Calculated properties

r2SCAN+D3(BJ) gives CO2 (R-3c) a lowest Γ-point phonon frequency excluding acoustic modes (imaginary reported as negative) of 23.10 1/cm. r2SCAN+rVV10 predicts that Li2TlNp3Se6 (C2/m, No. 12) has a hull distance of 55 meV atom⁻¹, a crystal binding energy relative to isolated atoms of 4.59 eV atom⁻¹, a density of 7.19 g/cm^3 and a formation energy with SOC of -1.466 eV atom⁻¹.